Simulation summary

Co4SSe2Te (C222) | PET-OMat-S (machine-learned potential) | conventional cell volume: 834.8 Å³ | number of atoms in the cell: 48